Computed values

1. Mn₄NbSc (#160): r²SCAN with spin–orbit coupling Nb orbital moment for magnetization along the c axis -0.019 Bohr magnetons, orbital moment of Nb for a-axis magnetisation -0.020 Bohr magnetons
2. FeLa₂BaS₅ (#140): r²SCAN with spin–orbit coupling Fe orbital moment for magnetization along the c axis 0.061 Bohr magnetons, orbital moment μL of Fe with magnetisation parallel to [110] 0.054 Bohr magnetons
3. Pd₃MnO₈ (#166): r²SCAN with spin–orbit coupling Mn orbital moment for magnetization along the c axis -0.013 Bohr magnetons, orbital moment of Mn for a-axis magnetisation -0.013 Bohr magnetons
4. CrVC₂ (#166): r²SCAN with spin–orbit coupling orbital moment of V for a-axis magnetisation -0.002 Bohr magnetons, orbital moment of Cr for a-axis magnetisation -0.014 Bohr magnetons
5. NiAsS (#198): r²SCAN with spin–orbit coupling orbital moment of Ni for a-axis magnetisation 0.017 Bohr magnetons
6. Pt₁₃Ni₂La₃ (#191): r²SCAN with spin–orbit coupling Ni orbital moment for magnetization along the c axis 0.018 Bohr magnetons, orbital moment of Ni for a-axis magnetisation 0.003 Bohr magnetons
7. CoFe₁₄V (#65): r²SCAN with spin–orbit coupling orbital moment of V for a-axis magnetisation -0.025 Bohr magnetons, orbital moment of Co for a-axis magnetisation 0.065 Bohr magnetons, orbital magnetic moment of vanadium with spins along the b axis -0.024 Bohr magnetons, orbital magnetic moment of cobalt with spins along the b axis 0.062 Bohr magnetons
8. TcK₂Cl₆ (#225): r²SCAN with spin–orbit coupling Cl orbital moment for magnetization along the c axis 0.003 Bohr magnetons, orbital moment of Cl for a-axis magnetisation 0.003 Bohr magnetons
9. V3Au2 (I4/mmm): r²SCAN with spin–orbit coupling Au orbital moment for magnetization along the c axis 0.003 Bohr magnetons
10. Ni₂FeTa (#123): r²SCAN with spin–orbit coupling Ta orbital moment for magnetization along the c axis -0.038 Bohr magnetons, Fe orbital moment for magnetization along the c axis 0.060 Bohr magnetons, Ni orbital moment for magnetization along the c axis 0.005 Bohr magnetons, orbital moment of Ta for a-axis magnetisation -0.026 Bohr magnetons, orbital moment of Ni for a-axis magnetisation 0.007 Bohr magnetons
11. ScCo2As2 (P4/nmm): r²SCAN with spin–orbit coupling Sc orbital moment for magnetization along the c axis -0.002 Bohr magnetons
12. CoSc₂Si (#38): r²SCAN with spin–orbit coupling Co orbital moment for magnetization along the c axis 0.059 Bohr magnetons, orbital moment of Co for a-axis magnetisation 0.055 Bohr magnetons
13. RhNi₂Co (#119): r²SCAN with spin–orbit coupling Co orbital moment for magnetization along the c axis 0.082 Bohr magnetons, orbital moment of Co for a-axis magnetisation 0.079 Bohr magnetons
14. W4Co2C (Fd-3m): r²SCAN with spin–orbit coupling orbital moment of Co for a-axis magnetisation 0.059 Bohr magnetons
15. PtRb₂FrO₄ (#71): r²SCAN with spin–orbit coupling orbital magnetic moment of platinum with spins along the b axis 0.159 Bohr magnetons
16. Rb₂ClF₆ (#139): r²SCAN with spin–orbit coupling Cl orbital moment for magnetization along the c axis 0.000 Bohr magnetons, orbital moment of Cl for a-axis magnetisation -0.003 Bohr magnetons
17. Hf5CoRh4 (P4/mmm): r²SCAN with spin–orbit coupling Co orbital moment for magnetization along the c axis 0.073 Bohr magnetons, orbital moment of Co for a-axis magnetisation 0.073 Bohr magnetons
18. CuPt₂Ni (#139): r²SCAN with spin–orbit coupling Ni orbital moment for magnetization along the c axis 0.067 Bohr magnetons
19. Pd₄MnMg₃ (#123): r²SCAN with spin–orbit coupling orbital moment of Pd for a-axis magnetisation 0.007 Bohr magnetons, orbital magnetic moment of palladium with spins along the b axis 0.007 Bohr magnetons
20. Co₆Y₁₂Sr (#204): r²SCAN with spin–orbit coupling orbital moment of Y for a-axis magnetisation -0.004 Bohr magnetons, orbital moment of Co for a-axis magnetisation 0.041 Bohr magnetons
21. InTiFe₂ (#123): r²SCAN with spin–orbit coupling Fe orbital moment for magnetization along the c axis 0.084 Bohr magnetons
22. Fe₂KSe₃ (#63): r²SCAN with spin–orbit coupling orbital contribution to the Fe magnetic moment with spins oriented along [1 0.02 0] 0.057 Bohr magnetons, Fe orbital moment for magnetization along the c axis 0.062 Bohr magnetons
23. Co₂Mg₃Sc₂ (#65): r²SCAN with spin–orbit coupling orbital magnetic moment of scandium with spins along the b axis -0.005 Bohr magnetons, orbital magnetic moment of cobalt with spins along the b axis 0.058 Bohr magnetons, Sc orbital moment for magnetization along the c axis -0.004 Bohr magnetons, Co orbital moment for magnetization along the c axis 0.048 Bohr magnetons
24. Mn₂Si₂O₇ (#12): r²SCAN with spin–orbit coupling orbital moment μL of Mn with magnetisation parallel to [3 0 4̄] -0.026 Bohr magnetons